| Crystal | Symmetry | Case | Method | Remark | Result |
|---|---|---|---|---|---|
| tetragonal Sn(100)/orthorhombic ZrSi(010) junction, fit 4 | - | - | r2SCAN+rVV10 | - | work of separation 1.41 J/m²; shortest distance across 2.71 Å; contact potential -0.400 eV |
| monoclinic ordered Ba0.5Sr1.5Ni | C2/m | - | r2SCAN+rVV10 | - | magnetic moment 0.0 μB/atom |
| trigonal Y3Pt9GaB2 | P-3m1 | - | DFT-r2SCAN | - | volume 17 Å³/atom |
| orthorhombic SrCuScSe2S | Cmcm | F on the S site, optimal growth conditions for forming the defect | r2SCAN with HSE06 band edges | further charges may be stable | formation energy with Fermi level at valence band top (charge +1) 0.70 eV; formation energy with Fermi level at valence band top (charge -1) 3.81 eV |
| Cs2NiIClBr2 | Pm | on the lattice of Cs2PtIClBr2 | PBEsol+DMFT | - | largest lasting moment of a d shell in the paramagnet 1.842 μB; largest instantaneous moment of a d shell 1.884 μB |
| CaYCuTe2Se | Cmcm | - | r2SCAN and r2SCAN+rVV10 | - | static dielectric constant 18 |
| monoclinic Co3O2F4 | P2_1/c | temperature: 300 K | r2SCAN+U | - | lattice thermal conductivity (a) 6.2 W/(m K); lattice thermal conductivity (b) 6.4 W/(m K); lattice thermal conductivity (c) 8.9 W/(m K) |
| RbLa9Ir4O24 | I4/m | - | DFT-r2SCAN | - | bulk over shear modulus 2.38; longitudinal sound speed 5.10 km/s; transverse sound speed 2.65 km/s; mean sound speed 2.97 km/s; Debye temperature 365 K; minimum lattice thermal conductivity 0.99 W/(m K) |
| orthorhombic BeIBr | Ima2 | - | r2SCAN+rVV10 | - | formation energy -0.9 eV/atom |
| Sn substituting for Ge or Si at the PtSi(110)/Si0.5Ge0.5(111) interface | - | areal density 0.63 × 10¹⁴ cm⁻² | DFT-r2SCAN | an idealized interface; this method failed its lab check | segregation energy (from the interior of Si0.5Ge0.5) -0.45 eV; segregation energy (from the interior of PtSi) -0.83 eV |
| trigonal MgHgZnSe3 | P3m1 | ε_biax = -1% in the (11-20) plane | DFT-HSE06 | - | lattice constant a 4.186 Å; lattice constant c 10.19 Å; density 5.612 g/cm³; mean distance to the nearest neighbour 2.526 Å; shortest distance from Se to its first shell of neighbours 2.452 Å; longest distance from Se to its first shell of neighbours 2.644 Å |
| orthorhombic NbPt4 | Imma | - | DFT-r2SCAN | - | reflectance (450 nm) 63 %; reflectance (550 nm) 62 %; reflectance (633 nm) 61 %; reflectance (650 nm) 61 % |
| orthorhombic Cs2PbBrCl2I | Imm2 | - | DFT-PBEsol | - | volume 43 Å³/atom |
| orthorhombic Mg2CdZnTe2Se2 | Pmm2 | - | r2SCAN+D3(BJ)-ATM | - | static dielectric constant 9 |
| orthorhombic NbMo2B4 | Immm | - | DFT-r2SCAN | - | volume 10 Å³/atom |
| trigonal BaZn2P2 | P-3m1 | - | r2SCAN shifted to the HSE06 gap | - | refractive index at 589 nm (across c) 3.75; refractive index at 589 nm (along c) 4.24 |